First-principles data

With DFT-r2SCAN, we obtain for La2Y4Ge3O2 [I4/mmm] a maximum ρλ over the transport axes of 66.5 ×10⁻¹⁶ Ω m² and a transport spin polarisation of 24 %.

Calculations on MnRh3Ge2 [P63/mmc] with DFT-r2SCAN yield a width of the hyperbolic region of 0.00 eV and an average interband dielectric loss factor ε″ over the 800–2500 nm band of 32.

With DFT-r2SCAN, we obtain for V5Al2H2 [C2/m] an E_form of -0.2 eV atom⁻¹.

With DFT-r2SCAN, we obtain for Ni5Zn4Al [P4/mmm] a DOS at E_F of 0.37 per eV per atom.